First-principles data

According to PBEsol, wolframite-type FeMoO4 in P2/c has a cell volume V of 126.4 Å³ and a number of atoms in the cell of 12. According to r2SCAN, La7Pt2S2 in Imm2 has a cell volume V of 627.9 Å³, a number of atoms in the cell of 22 and a volume per atom of 28.54 Å³. At the GFN1-xTB (tight binding) level, beta-W shows a unit cell volume of 141.7 Å³ and a number of atoms in the cell of 8. According to PET-OMat-S (machine-learned potential), Ni2CuAl in P3m1 has a conventional cell volume of 139.3 Å³, a number of formula units Z of 3 and a volume per atom of 11.60 Å³. At the PBE level, Al3P2As in Imm2 shows a unit cell volume of 261.2 Å³ and a number of formula units Z of 2. According to SevenNet-l3i5 (machine-learned potential), hexagonal CrSi2 has a cell volume V of 107.0 Å³ and a number of atoms in the cell of 9. According to r2SCAN, Ag2HgGeS2Te2 in Fmm2 has a conventional cell volume (Z = 4) of 886.0 Å³. According to r2SCAN, SrMnIrO6 in P312 has a cell volume V (9 atoms) of 119.5 Å³. At the r2SCAN level, InI in Cmcm shows a unit-cell volume (Z = 4) of 302.6 Å³ and a volume per atom of 37.83 Å³. According to r²SCAN+rVV10, C30H30ClNO6S in P1 has a volume of the unit cell of 675.5 Å³ and a number of formula units Z of 1. According to PBEsol, Ta2NbSi6 in C222 has a unit cell volume of 258.1 Å³ and a number of atoms in the cell of 18. According to r2SCAN, Cu2CdSnO4 in P-3m1 has a volume of the conventional unit cell (8 atoms) of 115.3 Å³.